Calculated properties

| Formula | Space group | observed | Method | Minimum optical phonon frequency ω_min at the Γ point (imaginary modes negative) [cm-1] | α_V/3 (300 K) [10⁻⁶/K] | Linear thermal expansion coefficient perpendicular to the c axis at 300 K [10⁻⁶/K] | Linear thermal expansivity along c at 300 K [10⁻⁶/K] | Thermodynamic Grüneisen parameter γ_th at 300 K | C_p(300 K) [J/(mol K)] |
|---|---|---|---|---|---|---|---|---|---|
| hcp elemental silver (Ag) | P6₃/mmc | Ag (Fm-3m): linear thermal expansion coefficient 19 10⁻⁶/K (298 K), linear thermal expansion coefficient 19 10⁻⁶/K (>99% pure), Grüneisen parameter 2.5 (298 K, thermal expansion); Ag (fcc, Fm-3m): linear thermal expansion coefficient 18.9 10⁻⁶/K, heat capacity 25.3 J/(mol K) (293 K) | PET-OMAD-S (machine-learned potential) | 75.69 | 12.43 | 42.17 | -47.06 | 1.765 | 24.76 |